Calculated properties

* CuAlSn2O6 (R3), under 8 GPa: SevenNet-0 (machine-learned potential) lowest zone-center optical phonon frequency (negative if imaginary) 89.84 1/cm
* silver aluminum selenide (P4_2/m), p-type transport: r²SCAN + SOC S (300 K, doping 1e+18 cm⁻³) 519 μV/K, S (300 K, doping 1e+19 cm⁻³) 323 μV/K, S (300 K, doping 1e+20 cm⁻³) 144 μV/K, S (300 K, doping 1e+21 cm⁻³) 40 μV/K
* Ti2Ta2Nb3 (C2/m): DFT (r2SCAN) elastic stiffness C46 -14.0 GPa
* BiPd2Te2 (P6_3/mmc): r²SCAN+rVV10 Pd quadrupolar coupling magnitude 11.5 MHz, highest nuclear quadrupole resonance frequency of palladium 3.44 MHz, electric field gradient Vzz at Te 4.77 ×10²¹ V/m², EFG asymmetry parameter η at the Te site 0.00